At the HSE06 level, GaY6S4 (No. 63) shows a calculated band gap of 0.00 eV. At the r2SCAN+U level, LiFe3Pt2O9 (P63/mcm) shows a formation energy of -1.33 eV per atom. At the r²SCAN level, Bi2PtPd5 (No. 55) shows a field gradient Vzz (Bi) of 1.12 ×10²¹ V/m², a quadrupole coupling size (Bi) of 11.4 MHz and a highest NQR line (Bi) of 1.90 MHz. According to r2SCAN+rVV10, Y2AgSb4 (P-4m2) has an absorption of a small sphere in water (400 to 700 nm) of 18 μm²/μm³ and an absorption of a small sphere in water (700 to 1350 nm) of 6.4 μm²/μm³. At the r2SCAN+rVV10 level, CsGdMnS3 (Cmcm) shows a hole mass (along a) of 3.4 m_e, a hole mass (along c) of 5.5 m_e and a hole mass (along b) of 5.9 m_e. At the r2SCAN with HSE06 band edges level, F on O's site in Y2Si2O7 (P21/m) (site 4f at 0.33 0.08 0.59, in the growth that favours it most) (remark: further charges may be stable) shows a formation energy with Fermi level in mid gap of 0.52 eV. At the r2SCAN+rVV10 level, MgIn2Bi (P4/mmm) shows a mean interband ε2 from 800 to 2500 nm of 44. According to r²SCAN, Sn4SSe2Te (No. 160) has a density of 5.803 g/cm³, a mean distance to the nearest neighbour of 2.899 Å, a lattice constant a of 4.268 Å, a lattice constant c of 43.13 Å and a mean distance from the Sn site to its 6 nearest neighbours of 3.060 Å. According to HSE06, CdSnS2 (No. 5) (using the SnHgS2 cell parameters) has a calculated band gap of 1.06 eV. According to PBEsol, Mg2Zn3SSe4 (R3m) (+1.6% biaxial strain in the (10-10) plane, other dimensions held) has an energy relative to the unstrained cell of 4.904 meV/atom and a mean in-plane stress, positive in tension of 2.055 GPa. At the r2SCAN+rVV10 with HSE06 band edges level, v_Al in Al2K3As3 (No. 11) (growth conditions giving the lowest defect formation energy) (remark: further charges may be stable) shows a formation energy with Fermi level in mid gap of 1.45 eV. According to HSE06, PdBa2Br6 (No. 14) has a calculated band gap of 2.31 eV. According to r2SCAN+rVV10, LaSrTlCl6 (No. 163) has an electrons per atom (filled shells, Tl 6s) of 2.0, a band centre from the valence band top (filled shells, Tl 6s) of -2.72 eV, an electrons per atom (filled shells, Tl 6p) of 0.7, an electrons per atom (filled shells, La 5d) of 1.5, an electrons per atom (filled shells, La 4f) of 0.2 and a band centre from the valence band top (filled shells, La 4f) of -1.44 eV. At the r²SCAN level, NiMgAs (No. 129) shows an interband ε2 (0.5 eV) of 29, an interband ε2 (0.75 eV) of 29, an interband ε2 (1 eV) of 20, an interband ε2 (1.25 eV) of 9.5, an interband ε2 (1.5 eV) of 5.2 and an interband ε2 (2 eV) of 6.1. According to r2SCAN+rVV10 shifted to the HSE06 gap, CeK2Br4Cl2 (No. 12) has a refractive index at 589 nm (at 26° from a) of 1.88, a refractive index at 589 nm (at 10° from c) of 1.97 and a refractive index at 589 nm (along b) of 1.98. At the r²SCAN level, Zr5Pt (Cm) shows an electrons per atom (filled shells, Zr 4d) of 3.1, a band centre from the Fermi level (filled shells, Zr 4d) of -1.49 eV, an electrons per atom (filled shells, Pt 5d) of 8.8 and a band centre from the Fermi level (filled shells, Pt 5d) of -4.15 eV. According to r²SCAN, IrMoTa6 (No. 139) has a bulk modulus of 237 GPa. According to r²SCAN, Zr2RhPt3Si4 (P-4m2) has a calculated band gap with spin-orbit coupling of 0.00 eV. According to r²SCAN, Ni6La12Sb (No. 204) has a quadrupole coupling size (Ni) of 27.8 MHz, a highest NQR line (Ni) of 14.4 MHz and a field gradient Vzz (Sb) of 0.00 ×10²¹ V/m². According to r2SCAN + SOC, electrons in RbAuSe2O8 (No. 12) has a Seebeck coefficient at 900 K (doping 1e+18 per cm³) of -774 μV/K, a Seebeck coefficient at 900 K (doping 1e+19 per cm³) of -575 μV/K, a Seebeck coefficient at 900 K (doping 1e+20 per cm³) of -376 μV/K and a Seebeck coefficient at 900 K (doping 1e+21 per cm³) of -171 μV/K. At the r²SCAN level, Pt2Rh (No. 63) shows a formation energy of -0.02 eV per atom. At the r2SCAN+rVV10 level, V2MoO8 (Cmm2) (no spin) shows a density of 4.45 g/cm³ and a cohesive energy of 5.75 eV/atom. At the r2SCAN+rVV10 level, the (0001) surface of Sb4Te2Se (No. 166) shows a work function of 4.31 eV. According to HSE06, CsGeSbI6 (No. 149) has a lowest optical phonon at the zone centre (negative if imaginary) of -29.79 cm⁻¹.